Simulation summary

## amorphous Zr77Al12Ti11 oxide
r2SCAN+rVV10 results
remark: a learned potential made the glass
harmonic lattice specific heat CV at 100 K: 0.183 J/(g K)
harmonic lattice specific heat CV at 150 K: 0.295 J/(g K)
harmonic lattice specific heat CV at 200 K: 0.383 J/(g K)
harmonic lattice specific heat CV at 250 K: 0.448 J/(g K)
harmonic lattice specific heat CV at 300 K: 0.496 J/(g K)
harmonic lattice specific heat CV at 400 K: 0.558 J/(g K)

## amorphous Zr59Ta34Ni7
r2SCAN results
remark: a learned potential made the glass
harmonic lattice specific heat CV at 500 K: 0.206 J/(g K)
harmonic lattice specific heat CV at 600 K: 0.207 J/(g K)

## Al–Y–O–N glass (23.3 at.% Al, 20.6 at.% Y, 36.4 at.% O and 19.6 at.% N)
r2SCAN+rVV10 results
remark: a learned potential made the glass
harmonic lattice specific heat CV at 100 K: 0.198 J/(g K)
harmonic lattice specific heat CV at 150 K: 0.314 J/(g K)
harmonic lattice specific heat CV at 200 K: 0.409 J/(g K)
harmonic lattice specific heat CV at 250 K: 0.482 J/(g K)
harmonic lattice specific heat CV at 300 K: 0.538 J/(g K)
harmonic lattice specific heat CV at 400 K: 0.611 J/(g K)

## Al32.6Mg9.2O58.2 glass
r2SCAN+rVV10 results
remark: a learned potential made the glass
harmonic lattice specific heat CV at 500 K: 1.03 J/(g K)
harmonic lattice specific heat CV at 600 K: 1.08 J/(g K)

## AsSeS glass (atomic ratio As:Se:S = 13:56:31)
r2SCAN+rVV10 results
remark: a learned potential made the glass
harmonic lattice specific heat CV at 500 K: 0.380 J/(g K)
harmonic lattice specific heat CV at 600 K: 0.383 J/(g K)

## Zn19.7Sn14.4Ga7O58.9 glass
r2SCAN+rVV10 results
remark: a learned potential made the glass
harmonic lattice specific heat CV at 100 K: 0.194 J/(g K)
harmonic lattice specific heat CV at 150 K: 0.282 J/(g K)
harmonic lattice specific heat CV at 200 K: 0.349 J/(g K)
harmonic lattice specific heat CV at 250 K: 0.399 J/(g K)
harmonic lattice specific heat CV at 300 K: 0.435 J/(g K)
harmonic lattice specific heat CV at 400 K: 0.482 J/(g K)

## Si27B7.6O65.4 glass
r2SCAN+rVV10 results
remark: a learned potential made the glass
harmonic lattice specific heat CV at 500 K: 1.01 J/(g K)
harmonic lattice specific heat CV at 600 K: 1.08 J/(g K)

## AsSbSeS glass (atomic ratio As:Sb:Se:S = 49:16:13:22)
r2SCAN+rVV10 results
remark: a learned potential made the glass
harmonic lattice specific heat CV at 500 K: 0.332 J/(g K)
harmonic lattice specific heat CV at 600 K: 0.334 J/(g K)